Crystal  Space group  Case  Theory  Remark  Thermopower at room temperature for a doping level of 1e+18 cm⁻³ [uV/K]  Thermopower at room temperature for a doping level of 1e+19 cm⁻³ [uV/K]  Thermopower at room temperature for a doping level of 1e+20 cm⁻³ [uV/K]  Thermopower at room temperature for a doping level of 1e+21 cm⁻³ [uV/K]
AgBiW₂O₈ (silver bismuth tungstate)  C2/m  conduction-band electrons  HSE06 + SOC  -  -570  -373  -182  -49
half-Heusler TmNiSb  -  hole transport  HSE06  -  441  247  89  23
Ba2Zn2P2O  C2/m  holes  HSE06 + SOC  -  519  332  198  74
ScAlCO  R3̄m  hole transport  r2SCAN + SOC  The undoped crystal's own electrons and holes change the coefficient by 10 μV/K or more up to 10¹⁸ per cm³ at 600 K and up to 10¹⁹ at 900 K, and the second set's often at heavier doping and lower temperature too. Those values hang on the gap, and on giving electrons and holes the same relaxation time. r2SCAN usually makes a gap too narrow. HSE06 gives these bands a gap of 1.18 eV  547  350  156  23
TiTa(PO4)3  R3c  holes  HSE06 + SOC  The holes are so heavy that they may hop rather than move in bands, which the calculation assumes  711  514  320  138
ordered Mg₀.₂₅Cd₀.₇₅O  P4̄3m  hole transport  r2SCAN + SOC  The undoped crystal's own electrons and holes change the coefficient by 10 μV/K or more up to 10¹⁸ per cm³ at 600 K and up to 10¹⁹ at 900 K, and the second set's often at heavier doping and lower temperature too. Those values, of which some even have their sign reversed, hang on the gap, and on giving electrons and holes the same relaxation time. r2SCAN usually makes a gap too narrow. HSE06 gives these bands a gap of 1.83 eV  807  608  411  218
BaMoO₄ (barium molybdate)  P2₁/m  conduction-band electrons  HSE06 + SOC  The electrons are so heavy that they may hop rather than move in bands, which the calculation assumes  -789  -591  -393  -198
La3AlO6  Cmc21  holes  HSE06 + SOC  -  655  457  262  87